Computed values

r²SCAN+rVV10 predicts that NaAgNpCl₆ (P3̄1c, #163) has an effective density of valence states at 300 K of 3.4e+20 per cm³, a distance to the next valence band of its spin of 0.00 eV and a distance to the valence top of the other spin of 0.24 eV.

HSE06 + spin-orbit coupling gives electrons in MgCd7O8 (P3m1) a highest power factor over relaxation time (300 K) of 1.8 ×10¹⁰ W/(m K² s), a highest power factor over relaxation time (600 K) of 5.0 ×10¹⁰ W/(m K² s) and a highest power factor over relaxation time (900 K) of 9.0 ×10¹⁰ W/(m K² s).